{"compound": "Al2Au3PdZr2", "space_group": "P3m1, #156", "method": "EAM (force field)", "cell volume [Å³]": 158.2, "number of atoms in the cell": 8}
{"compound": "NiSe", "space_group": "P4_2/mmc, #131", "method": "r2SCAN+rVV10", "unit cell volume [Å³]": 73.26, "number of formula units Z": 2, "volume per atom [Å³]": 18.32}
{"compound": "Ta2Nb2C2TeS", "space_group": "Pmm2", "method": "GGA-PBE", "conventional cell volume [Å³]": 119.5, "number of formula units Z": 1}
{"compound": "Ca15SrBa2", "space_group": "C2/m, #12", "method": "GGA-PBE", "volume of the conventional unit cell [Å³]": 1616, "number of atoms in the cell": 36}
{"compound": "CuNi2", "space_group": "I4/mmm, #139", "method": "GGA-PBEsol", "conventional cell volume [Å³]": 64.37, "number of atoms in the cell": 6}
{"compound": "CaN2", "space_group": "I4/mmm, #139", "method": "PBE+D3", "unit cell volume [Å³]": 76.87, "number of formula units Z": 2}
{"compound": "Sn3NiHf2", "space_group": "R-3m, #166", "method": "PET-OMat-S (machine-learned potential)", "unit cell volume (hexagonal axes) [Å³]": 366.9, "number of atoms in the cell": 18}
{"compound": "ordered PbTi0.5Zr0.5O3", "space_group": "Pmm2, #25", "method": "GGA-PBEsol", "cell volume V (10 atoms) [Å³]": 135.9}
{"compound": "SnGeSe2", "space_group": "Pmc2_1, #26", "method": "rev-vdW-DF2", "volume of the conventional unit cell [Å³]": 203.4, "number of formula units Z": 2, "volume per atom [Å³]": 25.43}
{"compound": "2H-SnS2", "space_group": "P-3m1", "method": "DFT-LDA", "conventional cell volume (Z = 1) [Å³]": 64.87, "volume per atom [Å³]": 21.62}
{"compound": "CsHSO4", "space_group": "P1, #1", "method": "r²SCAN", "conventional cell volume (Z = 1) [Å³]": 114.1}
{"compound": "PdK2F4", "space_group": "P4/mmm, #123", "method": "PET-MAD-S 1.6 (machine-learned potential)", "unit cell volume (7 atoms) [Å³]": 126.6}